formula & space group & functional & remark & result \\
\hline
HfZr$_2$Pt$_4$Sb$_4$ & I$\bar{4}$2m, tetragonal & r²SCAN & - & volume of the conventional unit cell (Z = 2) 508.4 Å³; volume per atom 23.11 Å³ \\
ZrV4N5 & Immm & PET-OMAD-S (machine-learned potential) & - & volume of the unit cell 184.2 Å³; number of formula units Z 2 \\
Hf2ZnAl & P4/mmm & SOGGA & - & cell volume V 70.53 Å³; number of atoms in the cell 4 \\
Lu$_2$CrO$_6$ & P2$_1$/m, monoclinic & r2SCAN+U & - & volume of the unit cell 229.1 Å³; number of formula units Z 2 \\
Mn$_3$B$_4$ & Immm, orthorhombic & GGA-PBE & - & volume of the unit cell (Z = 2) 111.4 Å³ \\
Ge2Si & I4/mmm & GGA-PBEsol & - & cell volume V (Z = 2) 104.2 Å³ \\
SiBiTe$_3$ & P2$_1$/m, monoclinic & r2SCAN+rVV10 & - & cell volume V 311.8 Å³; number of atoms in the cell 10 \\
TiPtS$_2$Se$_2$ & C2/m, monoclinic & r2SCAN+rVV10 & - & cell volume 253.3 Å³; number of formula units Z 2 \\
TiPt$_6$Al & Fm$\bar{3}$m, cubic & r²SCAN & - & unit cell volume (Z = 4) 476.2 Å³ \\
Ag$_2$CuSn & P$\bar{6}$m2, hexagonal & PET-MAD-S 1.6 (machine-learned potential) & - & unit cell volume 72.66 Å³; number of atoms in the cell 4 \\
ordered W$_{0.5}$Mo$_{0.5}$ & R$\bar{3}$m, rhombohedral & r²SCAN & - & cell volume (hexagonal axes) 97.57 Å³; number of atoms in the cell 6 \\
NdSbTe & P4/nmm, tetragonal & MACE-MPA-0 (machine-learned potential) & - & cell volume V 181.2 Å³; number of formula units Z 2 \\
Zr2AlC MAX phase & P63/mmc & SevenNet-0 (machine-learned potential) & - & volume of the conventional unit cell (8 atoms) 140.7 Å³ \\
SnAuAgIn & P4$_2$/mmc, tetragonal & SevenNet-0 (machine-learned potential) & doubtful: it relaxed to a cell whose proportions differ from the given one's by over 8% & cell volume V 174.1 Å³; number of atoms in the cell 8 \\
Fe$_5$PtNi$_4$ & Pmmm, orthorhombic & EAM (force field) & - & unit-cell volume 115.4 Å³; number of atoms in the cell 10; volume per atom 11.54 Å³ \\
Sr$_2$SnTe$_3$ & P$\bar{3}$m1, trigonal & DFT-LDA & - & volume of the unit cell (Z = 1) 201.1 Å³ \\